| formula | symmetry | case | functional | remark | result |
|---|---|---|---|---|---|
| CaIr₂Al₂ | P4/nmm | - | r2SCAN meta-GGA | - | reflectance (450 nm) 56 %; reflectance (550 nm) 58 %; reflectance (633 nm) 55 %; reflectance (650 nm) 54 % |
| CeCd | P4/mmm | - | r2SCAN meta-GGA | - | electrons per atom (filled shells, Ce 5d) 2.6; band centre from the Fermi level (filled shells, Ce 5d) -1.46 eV; electrons per atom (filled shells, Ce 4f) 1.2; band centre from the Fermi level (filled shells, Ce 4f) -0.50 eV; electrons per atom (filled shells, Cd 4d) 9.9; band centre from the Fermi level (filled shells, Cd 4d) -8.92 eV |
| Ba₃MgTe₄ | Pm3̄m | - | SCAN+rVV10 | doubtful: the cell and its end members may not have kept one structure | energy of mixing from BaTe and MgTe in the Fm-3m structure 164.4 meV/atom |
| Pt₇InGe₂ | I4/mmm | - | r2SCAN meta-GGA | - | interband ε2 (0.5 eV) 68; interband ε2 (0.75 eV) 57; interband ε2 (1 eV) 29; interband ε2 (1.25 eV) 34; interband ε2 (1.5 eV) 31; interband ε2 (2 eV) 24 |
| Zr3Ni6Si2 | Im-3m | - | r2SCAN meta-GGA | - | magnetisation 0.068 T; spin polarisation at Fermi level 35 % |
| La₄P₃S | Cmmm | - | r2SCAN+rVV10 | - | elongation of the equilibrium shape 1.01; flatness of the equilibrium shape 1.001; mean surface energy of the equilibrium shape 0.83 J/m²; formation energy of a 5 nm particle -1.823 eV per atom; sphericity of the equilibrium shape 0.81 |
| C₁₆H₁₂Cl₂HgN₄O₂ | P1̄ | - | r2SCAN+rVV10 | - | electrons per atom (filled shells, N 2p) 3.5; band centre from the valence band top (filled shells, N 2p) -5.36 eV; electrons per atom (filled shells, H 1s) 0.6; band centre from the valence band top (filled shells, H 1s) -6.10 eV; electrons per atom (filled shells, Cl 3p) 5.5; band centre from the valence band top (filled shells, Cl 3p) -2.37 eV |
| Tl3Ga9O2S13 | P-6 | - | r2SCAN meta-GGA | - | largest Pockels coefficient 3.31 pm/V; largest n3r 42.3 pm/V; largest n3r over the permittivity along the field 1.96 pm/V |
| NaLi₂LaP₂ | P3̄m1 | at T = 600 K | r2SCAN meta-GGA | - | frequency below which heat is carried (50%) 57 cm-1; frequency below which heat is carried (90%) 198 cm-1 |
| MgHg₂CdSe₄ | I4̄2m | neutral Se monovacancy | r2SCAN+rVV10 | - | change of the net moment by a vacancy 0.00 μB |
| CoRh₅Ir₆ | Immm | - | r2SCAN meta-GGA | - | states at Fermi level with spin-orbit coupling 1.04 per eV per atom; cohesive energy with spin-orbit coupling 5.78 eV/atom |
| Ti4IrC2 | Cmcm | - | r2SCAN meta-GGA | - | mean Bader basin volume (Ti) 9.5 Å³; mean Bader basin volume (Ir) 25.4 Å³; mean Bader basin volume (C) 13.6 Å³ |
| Mg₂Cd₂ZnTe₅ | R3m | - | PBEsol+U | - | calculated band gap 1.0 eV |
| Li₂RaPbSe₄ | I4̄2m | with the lattice vectors of Li₂RaGeSe₄ | DFT (PBEsol) | without LO-TO splitting | top optical phonon 342 cm-1 |
| Rb₂KTaSe₄ | I4̄2m | - | r2SCAN+rVV10 | - | band centre from the valence band top (filled shells, Se 4p) -1.34 eV |
| TlAgTe(100) on an AgScSe₂(101̄2) substrate | - | - | r2SCAN+rVV10 | - | work of separation 0.683 J/m²; shortest distance across 2.73 Å; interface dipole -0.778 eV |